DFT results

Calculations on WTa3 [Immm] with r²SCAN yield a S_vib at 50 K of 13.6 J/(mol K), a S_vib at 100 K of 50.8 J/(mol K), a S_vib at 200 K of 108.8 J/(mol K), a S_vib at 298 K of 146.4 J/(mol K), a S_vib at 600 K of 214.8 J/(mol K) and a S_vib at 1000 K of 265.6 J/(mol K). With PBEsol+DMFT, we obtain for Zr2FeIn3 [P63/mmc] (remark: not the ground state) a linear specific heat coefficient γ of 47.202 mJ/(mol K²). With PBEsol+DMFT, we obtain for NiCoB2 [C2/m] a linear specific heat coefficient γ of 6.136 mJ/(mol K²). With r²SCAN, we obtain for V2In [I4/mmm] a ΔE_hull of 22 meV/atom, a cohesive energy of 3.94 eV per atom, a density of states at the Fermi energy of 1.11 per eV per atom, a γ_band of 7.83 mJ/(mol K²) and a density of 7.34 g/cm3. Calculations on Cu10Sb3 with r²SCAN yield a volume change on formation from the elements of -11.7 %, a heat of formation (ΔH_form) of 108.0 kJ/mol and an energy above competing phases of 108 kJ/mol. Calculations on NdRbS2 [R-3m] with r²SCAN+rVV10 yield a molar heat capacity at constant volume at 50 K of 34.8 J/(mol K), a molar heat capacity at constant volume at 100 K of 66.8 J/(mol K), a molar heat capacity at constant volume at 200 K of 88.8 J/(mol K), a molar heat capacity at constant volume at 298 K of 94.4 J/(mol K), a molar heat capacity at constant volume at 600 K of 98.4 J/(mol K) and a molar heat capacity at constant volume at 1000 K of 99.2 J/(mol K). With r²SCAN, we obtain for AgBS2 [P21] a S_vib at 50 K of 24.0 J/(mol K), a S_vib at 100 K of 50.0 J/(mol K), a S_vib at 200 K of 90.4 J/(mol K), a S_vib at 298 K of 120.4 J/(mol K), a S_vib at 600 K of 181.2 J/(mol K) and a S_vib at 1000 K of 230.0 J/(mol K). With r²SCAN, we obtain for In2NiCa2 [C2/m] a ΔE_hull of 61 meV/atom, a cohesive energy of 3.13 eV per atom, a density of states at the Fermi energy of 0.60 per eV per atom, a γ_band of 7.10 mJ/(mol K²) and a density of 4.87 g/cm3. Calculations on Bi3SbS6 [P21/m] with r²SCAN+rVV10 yield a molar heat capacity at constant volume at 50 K of 92 J/(mol K), a molar heat capacity at constant volume at 100 K of 166 J/(mol K), a molar heat capacity at constant volume at 200 K of 221 J/(mol K), a molar heat capacity at constant volume at 298 K of 236 J/(mol K), a molar heat capacity at constant volume at 600 K of 246 J/(mol K) and a molar heat capacity at constant volume at 1000 K of 248 J/(mol K). Calculations on HfTiZnGa [I-4m2] with PBEsol+DMFT yield a linear specific heat coefficient γ of 9.032 mJ/(mol K²). Calculations on Al6Pt4Ba [P-6m2] with r²SCAN yield a ΔE_hull of 47 meV/atom, a cohesive energy of 5.18 eV per atom, a density of states at the Fermi energy of 0.34 per eV per atom, a γ_band of 8.8 mJ/(mol K²), a density of 9.28 g/cm3 and a formation energy E_f calculated with spin–orbit coupling (SOC) of -0.959 eV per atom. With r²SCAN, we obtain for InCu2Sr5 [I4/mcm] a ΔE_hull of 34 meV/atom, a cohesive energy of 2.57 eV per atom, a density of states at the Fermi energy of 0.61 per eV per atom, a γ_band of 11.52 mJ/(mol K²) and a density of 4.04 g/cm3.